{"formula": "hexagonal Pt3Pa", "sg": "P6_3/mmc", "xc": "r2SCAN", "volume of the unit cell (Z = 2) [Å³]": 143.8}
{"formula": "cubic Ir2Ba", "sg": "Fd-3m", "xc": "r2SCAN", "unit cell volume (Z = 8) [Å³]": 488.4, "volume per atom [Å³]": 20.35}
{"formula": "rock-salt VO", "sg": "Fm-3m", "xc": "SCAN", "remark": "not the ground state; doubtful", "volume of the unit cell [Å³]": 72.99, "number of formula units Z": 4}
{"formula": "tetragonal Ni2RuV", "sg": "P4/mmm", "xc": "r2SCAN", "unit-cell volume [Å³]": 46.92, "number of atoms in the cell": 4}
{"formula": "rhombohedral NiRh3La2", "sg": "R-3m", "xc": "revTPSS", "unit-cell volume (hexagonal axes, 18 atoms) [Å³]": 317.1, "volume per atom [Å³]": 17.62}
{"formula": "cubic Hf4AgS8", "sg": "F-43m", "xc": "r2SCAN", "conventional cell volume (52 atoms) [Å³]": 1169, "volume per atom [Å³]": 22.48}
{"formula": "trigonal PdCo2Si6", "sg": "P-3m1", "xc": "PBEsol", "volume of the conventional unit cell [Å³]": 121.6, "number of formula units Z": 1}
{"formula": "tetragonal SnAu6Mn", "sg": "P4/mmm", "xc": "r2SCAN", "cell volume (Z = 1) [Å³]": 144.6}
{"formula": "triclinic C16H23N3O5", "sg": "P1", "xc": "r2SCAN+rVV10", "volume of the unit cell [Å³]": 396.7, "number of atoms in the cell": 47}
{"formula": "SnGe9", "sg": "Cm", "xc": "PBEsol", "unit cell volume (20 atoms) [Å³]": 478.7}
{"formula": "rhombohedral BeRbK3As2", "sg": "R3m", "xc": "r2SCAN+D3(BJ)-ATM", "conventional cell volume (hexagonal axes, Z = 3) [Å³]": 725.8}
{"formula": "SrSnO2", "sg": "Pmmn", "xc": "r2SCAN", "unit cell volume [Å³]": 169.0, "number of atoms in the cell": 8}
{"formula": "rhombohedral Ni2O3", "sg": "R-3", "xc": "r2SCAN", "unit-cell volume (hexagonal axes, 30 atoms) [Å³]": 268.2, "volume per atom [Å³]": 8.940}
{"formula": "CdPdF6", "sg": "R-3", "xc": "PBEsol", "unit-cell volume (hexagonal axes, 24 atoms) [Å³]": 326.9, "volume per atom [Å³]": 13.62}
{"formula": "Mo2CoPdSi2", "sg": "R-3m", "xc": "PBEsol", "cell volume V (hexagonal axes) [Å³]": 278.2, "number of atoms in the cell": 18}
{"formula": "RbAuSe", "sg": "Cmcm", "xc": "r2SCAN+D3(BJ)", "unit cell volume [Å³]": 377.5, "number of atoms in the cell": 12}